Calculated properties

## La2CoRuGe2 (P-4m2)
DFT (r2SCAN) results
energy of formation: -0.64 eV/atom

## SnHg6S3Te4 (Cm, monoclinic)
DFT-PBEsol results
energy of formation: -0.10 eV/atom

## Cd2Nb2O7 (cadmium pyroniobate) (C2/m, monoclinic)
DFT (LDA) results
remark: doubtful: it includes the strain energy of another functional's geometry
energy of formation: -2.34 eV/atom

## AlSH (P-6m2, hexagonal)
PET-OMat-S (machine-learned potential) results
energy of formation: -0.12 eV/atom

## Y3Ni6Zn5 (Immm, orthorhombic)
DFT (r2SCAN) results
energy of formation: -0.38 eV/atom

## LaRu2Zn3 (P6/mmm, hexagonal)
rev-vdW-DF2 results
remark: doubtful: it includes the strain energy of another functional's geometry
energy of formation: -0.16 eV/atom

## ZnSc8Hf7N16 (R-3m)
DFT (r2SCAN) results
energy of formation: -2.00 eV/atom

## KFePdF6 (P312, trigonal)
r2SCAN+U results
energy of formation: -2.33 eV/atom

## SnSc2Se4 (R-3m, rhombohedral)
hybrid DFT (HSE06) results
remark: doubtful: it includes the strain energy of another functional's geometry
energy of formation: -1.43 eV/atom

## La2PtZnN (P4/mmm, tetragonal)
MS-B86bl results
energy of formation: -0.74 eV/atom

## Y6CdIn5 (Immm)
DFT (r2SCAN) results
energy of formation: -0.58 eV/atom

## Tl4SbBr7 (C2/m, monoclinic)
r2SCAN+rVV10 results
energy of formation: -0.81 eV/atom